First-principles data

Ta3Ru [Fm-3m] / PET-OMAD-S (machine-learned potential) / conventional cell volume (Z = 4) 261.9 Å³
β-HgS / Stillinger-Weber (force field) / conventional cell volume 201.0 Å³ / number of formula units Z 4